{"formula": "Cs2KZn2F7", "sg": "I4/mmm", "xc": "r2SCAN meta-GGA", "Cs-site V_zz [×10²¹ V/m²]": 3.67, "η_Q(Cs)": 0.00, "Cs quadrupolar coupling constant C_Q (absolute value) [MHz]": 0.304, "highest-frequency Cs NQR line [MHz]": 0.065, "K-site V_zz [×10²¹ V/m²]": -0.025, "η_Q(K)": 0.00}
{"formula": "KNO", "sg": "C2/m", "xc": "r2SCAN meta-GGA", "K-site V_zz [×10²¹ V/m²]": -1.08, "η_Q(K)": 0.99, "K quadrupolar coupling constant C_Q (absolute value) [MHz]": 1.58, "highest-frequency K NQR line [MHz]": 0.907, "N-site V_zz [×10²¹ V/m²]": -8.31, "η_Q(N)": 0.52}